Computed values

According to r2SCAN+rVV10, cubic MgPd(110)/rhombohedral NdAlO3(10-14) has a d_min (film–substrate) of 1.96 Å and an interface dipole barrier of 0.530 eV.

At the r2SCAN+rVV10 level, P6422 TaSi2(10-10) on F-43m TbNiSb(100) shows a d_min (film–substrate) of 2.20 Å and an interface dipole barrier of 0.208 eV.

According to r2SCAN+rVV10, hexagonal Hf2S(10-10)/orthorhombic Te2SO7(010) has a d_min (film–substrate) of 2.06 Å and an interface dipole barrier of -2.64 eV.

At the r2SCAN+rVV10 level, R3m GeTe(11-20) on Fd-3m C(110) shows a d_min (film–substrate) of 2.05 Å.

According to r2SCAN+rVV10, cubic LaRu2(111)/trigonal TiS2(0001) has a d_min (film–substrate) of 2.36 Å and an interface dipole barrier of -3.13 eV.

At the r2SCAN+rVV10 level, 3C-Ag(100)/t-ZrO2(001) shows a d_min (film–substrate) of 2.30 Å and an interface dipole barrier of 0.119 eV.

According to r2SCAN+rVV10, orthorhombic Cu2SnTe3(121)/cubic Rb2Se(111) has a d_min (film–substrate) of 2.56 Å and an interface dipole barrier of 2.56 eV.

At the r2SCAN+rVV10 level, hexagonal NdGa2(0001)/B3 AlSb(111)B, fit 3 shows a d_min (film–substrate) of 3.17 Å and an interface dipole barrier of -1.98 eV.

At the r2SCAN+rVV10 level, face-centered cubic Au(110)/orthorhombic PbBi2S4(001) shows a d_min (film–substrate) of 2.37 Å and an interface dipole barrier of -0.247 eV.

According to r2SCAN+rVV10, mullite-type Bi2Al4O9(010)/orthorhombic Bi2SiO5(100) has a d_min (film–substrate) of 2.21 Å and an interface dipole barrier of -2.68 eV.

At the r2SCAN+rVV10 level, P-3m1 Sb2Te(0001) on F-43m ZnTe(111)A, fit 2 shows a d_min (film–substrate) of 2.85 Å.

According to r2SCAN+rVV10, R32 Ni3S2(10-11) on R3m MoS2(0001) has a d_min (film–substrate) of 2.42 Å and an interface dipole barrier of -0.141 eV.